When TlCrMo2O8 (Pnma) is calculated with r2SCAN+U and HSE06, the maximum polar-mode LO frequency ωLO is 1007 1/cm. When rubidium tetrafluoroborate (Pnma) is calculated with DFT (r2SCAN), the maximum polar-mode LO frequency ωLO is 1170 1/cm. When orthorhombic BaCu2S2 is calculated with DFT (r2SCAN), the maximum polar-mode LO frequency ωLO is 278 1/cm. When Nb2Co2InSb (I-42d) is calculated with DFT (r2SCAN), the maximum polar-mode LO frequency ωLO is 313 1/cm. We ran DFT (r2SCAN) on ordered BeSe0.5S0.5 (I-42d) and found that its maximum polar-mode LO frequency ωLO is 627 1/cm. We ran r2SCAN and r2SCAN+rVV10 on Sr3AsP (P2_1/c) and found that its maximum polar-mode LO frequency ωLO is 280 1/cm. When Sm2SnS5 (Pbam) is calculated with DFT (r2SCAN), the maximum polar-mode LO frequency ωLO is 343 1/cm. When Ba2Mo3O10 (C2/m) is calculated with r2SCAN+U and HSE06, the maximum polar-mode LO frequency ωLO is 868 1/cm. We ran r2SCAN and r2SCAN+rVV10 on CoGeTe3 (R-3) and found that its maximum polar-mode LO frequency ωLO is 245 1/cm. When TiAuGa (F-43m) is calculated with DFT (r2SCAN), the maximum polar-mode LO frequency ωLO is 245 1/cm. When VO2 (P-1) is calculated with r2SCAN+U and HSE06, the maximum polar-mode LO frequency ωLO is 936 1/cm. We ran PBEsol+U on V7S8 (P-1) and found that its maximum polar-mode LO frequency ωLO is 378 1/cm. When Pb3Zr2TiO9 (Cm) is calculated with DFT (r2SCAN), the maximum polar-mode LO frequency ωLO is 735 1/cm. We ran DFT (r2SCAN) on Y3InO6 (Cmc2_1) and found that its maximum polar-mode LO frequency ωLO is 659 1/cm. We ran DFT (r2SCAN) on Ca2AlF7 (Pnma) and found that its maximum polar-mode LO frequency ωLO is 705 1/cm. When Zn3InGaO6 (R3m) is calculated with DFT (r2SCAN), the maximum polar-mode LO frequency ωLO is 639 1/cm.